crystal & symmetry & theory & result \\
\hline
CaS$_{4}$Sr$_{3}$ & P4/mmm & PET-OMat-S+D3(BJ) (machine-learned potential) & volume of the unit cell 206.5 Å³; number of atoms in the cell 8; volume per atom 25.82 Å³ \\
Al$_{2}$Ca$_{6}$CdMg$_{3}$ & I4mm & PET-MAD-S 1.6 (machine-learned potential) & unit cell volume 691.7 Å³; number of atoms in the cell 24 \\
B$_{8}$Ga$_{2}$In$_{2}$Ti$_{7}$ & Pmn2$_{1}$ & r2SCAN meta-GGA & volume of the unit cell (Z = 2) 465.1 Å³ \\
BiSSc & P4/nmm & PET-OMat-S (machine-learned potential) & cell volume 144.0 Å³; number of formula units Z 2 \\
C$_{10}$H$_{2}$N$_{4}$O$_{8}$Pb$_{3}$ & C2/c & r2SCAN+rVV10 & unit cell volume 1392 Å³; number of formula units Z 4; volume per atom 12.89 Å³ \\
CsCl-type LaMg & - & DFT (PBEsol) & volume of the unit cell (2 atoms) 59.71 Å³ \\
Cu2CoGeSe4 & I-42m & r2SCAN meta-GGA & unit-cell volume (Z = 2) 340.9 Å³; volume per atom 21.30 Å³ \\
S$_{2}$Se$_{2}$SiSn & P$\bar{1}$ & r2SCAN+D3(BJ) & volume of the conventional unit cell 135.9 Å³; number of formula units Z 1 \\
Ge$_{2}$Si$_{7}$Sn & Cm & PET-OMAD-S (machine-learned potential) & unit cell volume (20 atoms) 434.1 Å³ \\
Al$_{3}$Sb$_{3}$Zr$_{10}$ & P$\bar{6}$2m & r2SCAN+rVV10 & unit cell volume 344.2 Å³; number of formula units Z 1 \\
ScNiRuSi2 & I-4m2 & r2SCAN meta-GGA & cell volume V 146.1 Å³; number of atoms in the cell 10 \\
In2Se2S & I41/amd & r2SCAN+rVV10 & cell volume V (80 atoms) 2130 Å³; volume per atom 26.63 Å³ \\